Calculated properties

compound; space group; case; functional; remark; result
C11H10O3; P21; N on O's site, site 2a at 0.21 1.0 0.91, in equilibrium with the phases into which the crystal would decompose; r2SCAN+rVV10 with HSE06 band edges; -; "energy of formation for net charge +1 with the electron chemical potential at the VBM 2.66 eV; energy of formation for net charge 0 with the electron chemical potential at the VBM 2.03 eV; energy of formation for net charge -1 with the electron chemical potential at the VBM 3.67 eV"
Cd1 Ge2 P4 Zn1; I-4, tetragonal; Zn vacancy, at the chemical potential limit most favorable to the defect; r2SCAN with HSE06 band edges; further charges may be stable; "energy of formation for net charge +4 with the electron chemical potential at the VBM 2.05 eV; energy of formation for net charge +3 with the electron chemical potential at the VBM 2.01 eV; energy of formation for net charge +2 with the electron chemical potential at the VBM 1.46 eV; energy of formation for net charge +1 with the electron chemical potential at the VBM 1.73 eV; energy of formation for net charge 0 with the electron chemical potential at the VBM 2.18 eV; energy of formation for net charge -2 with the electron chemical potential at the VBM 3.17 eV"